GaAl2NP2 (P3m1), -2.25% biaxial strain in the (0001) plane | r²SCAN | ε$_{zz}$ (z normal to the (0001) plane) 1.026 %
layered LiCoO2 (R-3m), -0.75% biaxial strain in the (0001) plane | PBEsol | ε$_{zz}$ (z normal to the (0001) plane) 0.516 %
Ga2AlN3 (P3m1), +2% biaxial strain in the (0001) plane | PBEsol | ε$_{zz}$ (z normal to the (0001) plane) -0.813 %
NiAs-type PtSn, under biaxial strain of -1.2% in the (0001) plane | PBEsol | ε$_{zz}$ (z normal to the (0001) plane) 0.748 %
Sn$_3$SSe$_5$ (R3, No. 146), under biaxial strain of +1.5% in the (0001) plane | PBE+D3(BJ) | ε$_{zz}$ (z normal to the (0001) plane) -1.795 %
potassium zinc arsenide (K$_4$ZnAs$_2$) (R$\bar{3}$m, No. 166), under biaxial strain of -1% in the (0001) plane | PBEsol | ε$_{zz}$ (z normal to the (0001) plane) 0.361 %
cadmium titanium tin oxide (Cd$_2$TiSnO$_6$) (R3, No. 146), under biaxial strain of -1% in the (0001) plane | PBEsol | ε$_{zz}$ (z normal to the (0001) plane) 1.110 %